Computed values

formula & symmetry & system & theory & remark & result \\
\hline
K2CaThS4 & P2/m & - & r2SCAN+rVV10 & - & electron effective mass m* 0.85 m_0 \\
In2S3 & R-3c & Zn on In's site, in the growth that favours it most & r2SCAN with HSE06 band edges & - & defect formation energy E^f for a mid-gap Fermi level 1.59 eV \\
cubic HfO2(110) grown on orthorhombic MgGeN2(010) & - & - & r2SCAN+rVV10 with HSE06 band edges & - & hole barrier from HfO2 into MgGeN2 -1.28 eV; electron barrier from MgGeN2 into HfO2 -0.02 eV \\
Y2TeSeH2 & #187 & - & DFT-r2SCAN & - & formation energy from the elements -1.50 eV atom⁻¹ \\
WAu5 & #65 & - & DFT (LDA) & - & near-Fermi-level density of states (DOS, window half-width ≈ 0.2 eV) 0.832 states/eV per atom \\
La3Ga4Cl & #140 & holes & r2SCAN+SOC & The undoped crystal's own electrons and holes change the coefficient by 10 μV/K or more up to 10²¹ per cm³ at 300 K, up to 10²¹ at 600 K and up to 10²¹ at 900 K, and the second set's often at heavier doping and lower temperature too. Those values, of which some even have their sign reversed, hang on the overlap, and on giving electrons and holes the same relaxation time. r2SCAN can close a real gap. HSE06 gives these bands no gap & Seebeck coefficient S at T = 600 K and doping concentration 1e+18 cm⁻³ -2 uV/K; Seebeck coefficient S at T = 600 K and doping concentration 1e+19 cm⁻³ -2 uV/K; Seebeck coefficient S at T = 600 K and doping concentration 1e+20 cm⁻³ -2 uV/K; Seebeck coefficient S at T = 600 K and doping concentration 1e+21 cm⁻³ -3 uV/K \\
TaIr3In2 & P4/mmm & - & DFT-r2SCAN & - & bare Drude plasma energy 5.80 eV; smallest principal Drude plasma energy ħω_p 5.55 eV; lowest bulk plasmon energy 13.10 eV; −ε′/ε″ (633 nm) 0.15; absorptance averaged over the solar spectrum in the opaque limit 41 %; luminous transmittance T_lum for a 10 nm thin film 27 % \\
CoRh4Pt & #123 & - & DFT-r2SCAN & - & Im ε_inter at ħω = 3 eV 16; Im ε_inter at ħω = 5 eV 4.5 \\
rutile SnO2 & P42/mnm & Nb on Sn's site next to Sb on Sn's site & DFT-r2SCAN & - & trap level Et − Ev (+/2+) 2.01 eV \\
Fe2CoPdN & P4/mmm & - & DFT-r2SCAN & - & color coordinate L* 75; redness (a*) -1; b* (CIELAB color) -2; chroma (C*ab) 2 \\
La3SiN3Se2 & R-3 & - & DFT-r2SCAN & - & theoretical min. direct gap 2.53 eV \\
tetragonal Fe2B(101) deposited on α-Pt2Si(112) & - & - & r2SCAN+rVV10 & - & work of separation W_sep 3.44 J m-2; shortest nearest-neighbour distance across the interface 2.19 Å; work function of Fe2B minus that of Pt2Si -1.14 eV \\
NaZnAs & #194 & - & DFT-HSE06 & - & electron effective mass m* 0.09 m_0 \\
Nb2B3 & #63 & - & DFT-r2SCAN & - & closest B–B contact distance 1.80 Å; first-neighbor distance r(Nb–B) 2.37 Å \\
ScMnFe4 & F-43m & - & DFT-r2SCAN & - & color coordinate L* 79; redness (a*) 1; b* (CIELAB color) 2; chroma (C*ab) 3 \\
SrCaYBiO6 & #2 & - & DFT-HSE06 & - & high-frequency dielectric constant 3.92; n 1.98; optical birefringence 0.021; reflectance in the transparent region below the gap 0.108; clamped-ion polarisability 16.9 Å³ per formula unit \\
Sr2InNpS6 & P21/c & - & r2SCAN+rVV10 & - & Js 0.095 T \\
LaCoRuO6 & #149 & - & r2SCAN+U & - & average Bader volume of La 19.0 Å³; average Bader volume of Co 6.9 Å³; average Bader volume of Ru 9.4 Å³; average Bader volume of O 12.9 Å³ \\
Ba(110) on Sr-ended SrHfO3(010) (orthorhombic perovskite structure) & - & - & r2SCAN+rVV10 & this method failed a lab check: a work of adhesion's change between two substrates & work of separation W_sep 0.89 J m-2; Wad (capped at 2γ_metal) 0.80 J m-2; wetting angle 0 ° \\
GdAuO3 & #57 & - & DFT-r2SCAN & - & volume 13.8 Å^3/atom \\
CsCuThTe3 & Cmcm & - & r2SCAN+rVV10 & - & formation energy from the elements -1.19 eV atom⁻¹ \\
TaV2Mn3 & #123 & - & DFT-r2SCAN & - & N(EF) with SOC 0.42 per eV per atom; atomization energy per atom with SOC 4.57 eV atom⁻¹ \\
La4AuAg2Ga & #166 & - & PET-OMAD-S (machine-learned potential) & - & bulk modulus 59 GPa \\
Pd2CuBi & #123 & - & DFT-r2SCAN & - & palladium 4d density of states at the Fermi energy per eV per palladium atom 0.23; copper 3d density of states at the Fermi energy per eV per copper atom 0.13; bismuth 6s density of states at the Fermi energy per eV per bismuth atom 0.068; bismuth 6p density of states at the Fermi energy per eV per bismuth atom 0.34 \\
CaSn(BO3)2 & #148 & point defect Li_Ca, growth conditions giving the lowest defect formation energy & r2SCAN with HSE06 band edges & further charges may be stable & defect formation energy E^f for a mid-gap Fermi level 0.68 eV \\
C14H8Li2O4 & #14 & holes & HSE06+SOC & The holes are so heavy that they may hop rather than move in bands, which the calculation assumes & Seebeck coefficient S at T = 900 K and doping concentration 1e+18 cm⁻³ 779 uV/K; Seebeck coefficient S at T = 900 K and doping concentration 1e+19 cm⁻³ 581 uV/K; Seebeck coefficient S at T = 900 K and doping concentration 1e+20 cm⁻³ 382 uV/K; Seebeck coefficient S at T = 900 K and doping concentration 1e+21 cm⁻³ 182 uV/K \\
brannerite-type ZnV2O6 & C2/m & N on O's site, site 4i at 0.35 0 0.89 & r2SCAN with HSE06 band edges & - & photoluminescence linewidth at 300 K for recombination of a conduction-band electron with the defect in charge state 0 0.65 eV \\
NpS2 & P4/nmm & (001) surface, 14.9 Å film & DFT-PBEsol & - & mean nearest-neighbour distance 2.761 Å; vertical distance between the film's topmost and bottommost nuclei 12.98 Å; smallest interatomic separation 2.725 Å \\
C16H20N6O8Zn & P-1 & - & DFT-HSE06 & - & theoretical band gap 3.11 eV \\
Zr5Al2C3 & R-3m & - & DFT-r2SCAN & - & volume 16.6 Å^3/atom \\
NbCo5 & #189 & with the lattice vectors of MnCo5 & DFT-r2SCAN & - & near-Fermi-level density of states (DOS, window half-width ≈ 0.2 eV) 1.021 states/eV per atom; spin polarisation of the electronic states near the Fermi level -39.33 %; maximum site-projected spin moment 1.557 μ_B \\
TlBa2FeO5 & #36 & - & DFT-HSE06 & - & theoretical band gap 2.67 eV \\